Calculated properties

## K4Y3BiSe8 (R-3m)
r²SCAN+rVV10 results
energy above the hull (EAH): 1 meV/atom
cohesive energy of the solid: 4.33 eV atom⁻¹
crystal density: 4.54 g cm⁻³
formation energy E_f calculated with spin–orbit coupling (SOC): -1.755 eV atom⁻¹

## NdUBr6 (Amm2)
r²SCAN+rVV10 results
remark: 4f levels left out
energy above the hull (EAH): 0.0 meV/atom
crystal density: 5.99 g cm⁻³
net magnetic moment excluding 4f moments: 3 μB per formula unit